Calculated properties

Crystal & Symmetry & System & Method & κ_lat [W/m-K] & Isotopically pure κph [W/m-K] & Lattice thermal conductivity at a crystallite size of 100 nm [W/m-K] & Lattice thermal diffusivity αL [mm²/s] & CV/V [MJ/(m³ K)] & Heat-capacity-weighted relative anharmonic linewidth (% of phonon frequency) \\
\hline
CsBe4(BO3)3 & Pnma & at 300 K & r2SCAN & 4.0 & 4.2 & 3.1 & 1.9 & 2.11 & 1.0 \\